DFT results

Within r²SCAN+U, Sr2Mn2O5 (space group Pbam) is found to have a volume of the unit cell of 226.8 Å³, a number of atoms in the cell of 18 and a volume per atom of 12.60 Å³.
Ti3Pt2PdGa2Al (space group Amm2) was studied in GGA-PBEsol, where its volume of the unit cell equals 274.6 Å³, its number of atoms in the cell equals 18 and its volume per atom equals 15.25 Å³.